compound & symmetry & system & method & remark & result \\
\hline
AgCuS & Pnma & Ag monovacancy, at the chemical potential limit most favorable to the defect & r2SCAN with HSE06 band edges & - & formation energy at the VBM for charge state 0 0.65 eV; formation energy at the VBM for charge state -1 0.69 eV \\
Zn$_2$OS & I$\bar{4}$2d & vanadium substituting for Zn, at the chemical potential limit most favorable to the defect & r2SCAN with HSE06 band edges & - & formation energy at the VBM for charge state 0 1.96 eV \\
high-BaSi$_2$O$_5$ & - & C substituting for O, at (0.24, 0.44, 0.78), Wyckoff 8f, defect E$_{form}$ minimized over allowed chemical potentials & r2SCAN with HSE06 band edges & - & formation energy at the VBM for charge state 0 4.17 eV; formation energy at the VBM for charge state -1 7.89 eV; formation energy at the VBM for charge state -2 13.03 eV \\
CdZnGe2P4 & I-4 & Li on Cd's site, in the growth that favours it most & r2SCAN with HSE06 band edges & - & formation energy at the VBM for charge state +1 1.70 eV; formation energy at the VBM for charge state 0 1.17 eV; formation energy at the VBM for charge state -1 1.20 eV \\
half-Heusler HfCoSb & F-43m & C on Sb's site, in the growth that favours it most & r2SCAN with HSE06 band edges & - & formation energy at the VBM for charge state +1 5.50 eV; formation energy at the VBM for charge state 0 5.68 eV; formation energy at the VBM for charge state -1 6.08 eV \\
orthorhombic Ba2SiO4 & Pnma & Ni on Si's site, in the growth that favours it most & r2SCAN with HSE06 band edges & - & formation energy at the VBM for charge state -1 3.09 eV; formation energy at the VBM for charge state -2 7.00 eV; formation energy at the VBM for charge state -3 12.32 eV \\
α-MoO3 & Pnma & Cl on O's site, site 4c at 0.23 0.25 0.03, in equilibrium with the phases into which the crystal would decompose & r2SCAN+rVV10 with HSE06 band edges & further charges may be stable & formation energy at the VBM for charge state +1 -0.30 eV; formation energy at the VBM for charge state 0 1.83 eV \\
half-Heusler TmPtSb & - & interstitial H atom, at the chemical potential limit most favorable to the defect & r2SCAN with HSE06 band edges & - & formation energy at the VBM for charge state +1 1.72 eV; formation energy at the VBM for charge state -1 1.99 eV \\